Calculated properties

## Na2Se5 [C2/m]
B1WC results
cell volume V: 339.3 Å³
number of formula units Z: 2

## F5 Nb1 [C2/m]
r²SCAN-L results
volume of the conventional unit cell (48 atoms): 695.0 Å³

## B1 Ca1 Pd1 Pt2 [P4/mmm]
DFT (r2SCAN) results
volume of the conventional unit cell (Z = 1): 78.40 Å³
volume per atom: 15.68 Å³

## Mo3 S6 Se2 W1 [P3m1]
GFN1-xTB (tight binding) results
remark: doubtful: it relaxed to a cell whose proportions differ from the given one's by over 8%
unit cell volume: 216.1 Å³
number of formula units Z: 1

## Ca1 Hg2 O2 [P63/mmc]
DFT (r2SCAN) results
unit cell volume (Z = 2): 195.9 Å³
volume per atom: 19.59 Å³

## Ca1 I6 Mg2 [C2/m]
r²SCAN+D3(BJ) results
conventional cell volume: 659.3 Å³
number of formula units Z: 2
volume per atom: 36.63 Å³

## Ag2 Li1 S3 Sb1 Se1 [Cm]
r²SCAN+rVV10 results
unit cell volume: 383.0 Å³
number of atoms in the cell: 16

## Cd2 Se3 Zn1 [P3m1]
DFT (LDA) results
volume of the conventional unit cell: 153.3 Å³
number of atoms in the cell: 6